HSE predicts that intermetallic TaZr₂Mn (Immm) has a lowest optical phonon frequency at Γ (imaginary shown as negative) of 65.02 cm-1.
GGA-PBEsol gives intermetallic AgCuAl₂ (Pmm2) a lowest optical phonon frequency at Γ (imaginary shown as negative) of 91.26 cm-1, an electron-phonon mass enhancement parameter λ of 0.222 and a mean free path of electrons at 300 K of 22.67 nm.
SevenNet-0 (machine-learned potential) predicts that NaInSnF₆ (sodium indium tin fluoride) (P312) (ε_biax = -0.5% in the (0001) plane) has a lowest optical phonon frequency at Γ (imaginary shown as negative) of 42.91 cm-1.
PET-MAD-S 1.6 (machine-learned potential) gives W4Nb3Mo (Cm) (-0.75% biaxial strain in the (001) plane) a lowest optical phonon frequency at Γ (imaginary shown as negative) of 129.6 cm-1.
r²SCAN+rVV10 predicts that graphite (C) (P63/mmc) (started as P63/mmc) has a lowest optical phonon frequency at Γ (imaginary shown as negative) of 46.54 cm-1.
PET-MAD-S 1.6 (machine-learned potential) predicts that La6As2SbBi3 (C2/m) (at 6 GPa) has a lowest optical phonon frequency at Γ (imaginary shown as negative) of 41.99 cm-1.
r²SCAN+D3(BJ) predicts that Br1 Te1 Y1 (Pmmn) has a lowest optical phonon frequency at Γ (imaginary shown as negative) of 49.94 cm-1.
GGA-PBEsol gives Pt5Li (C2/m) a lowest optical phonon frequency at Γ (imaginary shown as negative) of 76.30 cm-1.
GGA-PBEsol gives ZnInGaGeN4 (Pm) a lowest optical phonon frequency at Γ (imaginary shown as negative) of 102.2 cm-1.
PET-MAD-S 1.6 (machine-learned potential) predicts that Ta2NbAsP2 (Amm2) has a lowest optical phonon frequency at Γ (imaginary shown as negative) of 134.9 cm-1.
GGA-PBEsol gives KIrSe₂ (potassium iridium selenide) (R3m) a lowest optical phonon frequency at Γ (imaginary shown as negative) of 97.08 cm-1.
r²SCAN gives CoPt₃Si₈ (cobalt platinum silicide) (Pm3̄m) a lowest optical phonon frequency at Γ (imaginary shown as negative) of 101.2 cm-1.
GGA-PBEsol gives As2 Ga3 In3 P4 (Pmm2) a lowest optical phonon frequency at Γ (imaginary shown as negative) of 44.41 cm-1, a direction-averaged lattice contribution to the thermal conductivity at 300 K of 18.09 W/mK and an orientation-averaged phonon thermal conductivity at 300 K for isotopically pure material of 18.28 W/mK.
PET-OMat-S (machine-learned potential) gives V₄CrSe₄ (vanadium chromium selenide) (I4/m) a lowest optical phonon frequency at Γ (imaginary shown as negative) of 101.0 cm-1.
r²SCAN predicts that orthorhombic PtSi (Pnma) (-1.5% biaxial strain in the (100) plane) has a lowest optical phonon frequency at Γ (imaginary shown as negative) of -26.15 cm-1.
r²SCAN gives FrCs₃Br₄ (francium cesium bromide) (Cmmm) a lowest optical phonon frequency at Γ (imaginary shown as negative) of 21.66 cm-1, a direction-averaged optical dielectric constant of 2.465 and a zero-frequency electronic refractive index (directional average) of 1.570.
r²SCAN predicts that intermetallic TiHfCr₄ (F4̄3m) has a lowest optical phonon frequency at Γ (imaginary shown as negative) of 178.9 cm-1.
r²SCAN gives In₂MnZnF₆ (indium manganese zinc fluoride) (Fm3̄m) (under biaxial strain of +2% in the (110) plane, other dimensions fixed) a lowest optical phonon frequency at Γ (imaginary shown as negative) of -47.21 cm-1.
r²SCAN gives Hg4 S1 Se1 Te2 (I4̄2m) (uniaxial strain ε = +2.4% along [110]) a lowest optical phonon frequency at Γ (imaginary shown as negative) of 12.02 cm-1.
r²SCAN predicts that Cd₃ZnSe₄ (cadmium zinc selenide) (Amm2) (applied [010]–[100] shear of +3.6%) has a lowest optical phonon frequency at Γ (imaginary shown as negative) of 33.49 cm-1.
r²SCAN gives As3 Cu2 P1 Y2 Zn2 (Cm) (ε_biax = -2% in the (001) plane) a lowest optical phonon frequency at Γ (imaginary shown as negative) of 70.35 cm-1.
r²SCAN gives Cd₄HgZnS₆ (cadmium mercury zinc sulfide) (P3m1) (same cell size and shape as Cd₄HgZnSe₆) a lowest optical phonon frequency at Γ (imaginary shown as negative) of 24.35 cm-1.
r²SCAN+D3(BJ) gives Hf₂SnPtSe₈ (hafnium tin platinum selenide) (P2/m) (uniaxial strain ε = +1.2% along [100]) a lowest optical phonon frequency at Γ (imaginary shown as negative) of -53.65 cm-1.
HSE predicts that Co₂AlSi₂ (cobalt aluminum silicide) (P3̄m1) (ε_biax = +1.5% in the (101̄0) plane) has a lowest optical phonon frequency at Γ (imaginary shown as negative) of 219.3 cm-1.